According to SevenNet-l3i5 (machine-learned potential), ZrSiO4 (I-4m2, #119) has a unit-cell volume of 288.8 Å³ and a number of formula units Z of 2.
At the r2SCAN meta-GGA level, Ir19Ca5P12 (P-62m, #189) shows a unit-cell volume (36 atoms) of 544.3 Å³ and a volume per atom of 15.12 Å³.
At the r2SCAN meta-GGA level, H4SnNBr3 (R3, #146) shows a unit-cell volume (hexagonal axes) of 613.4 Å³ and a number of formula units Z of 3.
According to r2SCAN+rVV10, Mo2Nb2O11 (Imm2, #44) has a unit-cell volume (Z = 2) of 391.5 Å³.
According to vdW-DF2, CaAg2Se2 (P-3m1) has a unit-cell volume (Z = 1) of 129.2 Å³ and a volume per atom of 25.84 Å³.
At the DFT-LDA level, C44H34N2S6 (P-1, #2) shows a unit-cell volume (Z = 1) of 792.7 Å³ and a volume per atom of 9.218 Å³.
At the r2SCAN meta-GGA level, Zr2CaSrO6 (P4/mmm, #123) shows a unit-cell volume of 140.8 Å³ and a number of atoms in the cell of 10.
At the PET-OMat-S (machine-learned potential) level, Sn2ZrC3 (Imm2, #44) shows a unit-cell volume (Z = 2) of 199.6 Å³.